{"compound": "Ge5Si3", "space_group": "P-43m", "method": "GFN1-xTB (tight binding)", "unit cell volume [Å³]": 187.4, "number of formula units Z": 1, "volume per atom [Å³]": 23.43}
{"compound": "YAu2", "space_group": "I4/mmm", "method": "rev-vdW-DF2", "cell volume [Å³]": 124.3, "number of formula units Z": 2}